DFT results

- trigonal KHgScCl6 (No. 163): r²SCAN+rVV10 calculated smallest direct band-gap energy Eg,dir 3.19 eV, calculated fundamental gap including spin–orbit effects 3.14 eV
- monoclinic Ca5PbTe6 (No. 12): r²SCAN+rVV10 calculated smallest direct band-gap energy Eg,dir 2.64 eV, calculated fundamental gap including spin–orbit effects 1.98 eV
- monoclinic terbium phosphate (TbPO4) (No. 14): hybrid DFT (HSE06) (remark: 4f levels left out) calculated smallest direct band-gap energy Eg,dir 7.80 eV
- monoclinic DyI2Cl (No. 12): hybrid DFT (HSE06) (remark: 4f levels left out) calculated smallest direct band-gap energy Eg,dir 3.92 eV, calculated fundamental gap including spin–orbit effects 3.64 eV, calculated direct gap Eg,dir with spin-orbit coupling included 3.77 eV
- rhombohedral FrCeSe2 (No. 166): hybrid DFT (HSE06) calculated smallest direct band-gap energy Eg,dir 2.99 eV
- monoclinic Tm2CuB4O10 (No. 14): hybrid DFT (HSE06) (remark: 4f levels left out) calculated smallest direct band-gap energy Eg,dir 3.95 eV
- monoclinic AgGaP2S6 (No. 4): hybrid DFT (HSE06) calculated smallest direct band-gap energy Eg,dir 2.31 eV
- monoclinic NaMoP2O7 (No. 14): hybrid DFT (HSE06) calculated smallest direct band-gap energy Eg,dir 4.11 eV
- KTi2SbO6 (Pma2): hybrid DFT (HSE06) calculated smallest direct band-gap energy Eg,dir 4.27 eV
- Bi2O2Se (I4/mmm): r²SCANh calculated smallest direct band-gap energy Eg,dir 2.31 eV
- MoP5O15 (P21/m): hybrid DFT (HSE06) calculated smallest direct band-gap energy Eg,dir 1.03 eV
- orthorhombic EuAtBr (No. 62): hybrid DFT (HSE06) calculated smallest direct band-gap energy Eg,dir 3.12 eV
- orthorhombic ScAsTe3 (No. 62): hybrid DFT (HSE06) calculated smallest direct band-gap energy Eg,dir 0.81 eV
- tetragonal La2OsO5 (No. 87): hybrid DFT (HSE06) calculated smallest direct band-gap energy Eg,dir 2.07 eV
- monoclinic Ta2O3(SO3)2 (No. 14): hybrid DFT (HSE06) calculated smallest direct band-gap energy Eg,dir 4.01 eV, calculated fundamental gap including spin–orbit effects 3.88 eV, calculated direct gap Eg,dir with spin-orbit coupling included 3.93 eV
- monoclinic Li5Ag3Ti4O12 (No. 12): hybrid DFT (HSE06) calculated smallest direct band-gap energy Eg,dir 3.37 eV, calculated fundamental gap including spin–orbit effects 3.36 eV, ρ 4.90 g/cm3, signed distance to the hull of all other phases (positive above) 4 meV/atom